DFT results

alpha-Zr
functional: GGA-PBEsol
cell volume (2 atoms): 44.97 Å³

cubic Y17Al12 (I-43m)
functional: r²SCAN
cell volume (58 atoms): 1419 Å³